1. C15 HfZn2: DFT-HSE06 net magnetic moment 1.22 μB per formula unit
2. Ag2BaS4Sn [No. 23]: r2SCAN+rVV10 net moment 0.00 μB/formula unit
3. Ge4Mn3Zr2 [No. 69]: DFT-PBEsol (remark: another spin order may be lower) total magnetic moment 4.97 μB per formula unit
4. Fr2ZrAs2 [Ibam]: r2SCAN+rVV10 net magnetic moment 0.00 μB/formula unit
5. Nd4AsTe3 [Cmmm]: r2SCAN+rVV10 (remark: 4f moments left out) magnetic moment 0.00 μB per formula unit
6. O2Pb3Sr9 [No. 164]: DFT-r2SCAN magnetic moment 0.00 μB/formula unit
7. CuSeTl [No. 129]: DFT-HSE06 total spin moment per formula unit 0.00 μB
8. Al2Hg2Ni4Zn [No. 139]: DFT-PBEsol total magnetic moment per formula unit 0.00 μB